Simulation summary

P4 Si1 Sn1 Zn2 (I-4, no. 82), antisite Sn on the Zn sublattice (Sn_Zn), 2a (0, 0, 0) by DD-RSH-CAM => (2+/1+) double donor level above the valence band 1.56 eV, (2+/1+) double donor level below the conduction band 0.47 eV, (1+/0) donor level above the valence band 1.64 eV, (1+/0) donor level below the conduction band 0.39 eV
B1 In3 P4 (Imm2, no. 44), +1.2% (001) biaxial strain by PBEsol => V/N 22.6 Å³/atom
Ga1 P1 S3 Se1 (P1, no. 1), interstitial S (S_i) by r2SCAN with HSE06 band edges (remark: further charges may be stable) => (2+/0) transition level above the valence band 0.46 eV, (2+/0) transition level below the conduction band 2.68 eV
Br8 Na1 V3 (R-3m, no. 166) by r2SCAN+U+rVV10 => zz component of the Na electric-field-gradient tensor in its principal axis system 0.14 ×10²¹ V/m², EFG asymmetry (Na) 0.01, magnitude of the Na quadrupole coupling constant 0.341 MHz, highest nuclear quadrupole resonance frequency of sodium 0.170 MHz, zz component of the V electric-field-gradient tensor in its principal axis system -1.48 ×10²¹ V/m², EFG asymmetry (V) 0.14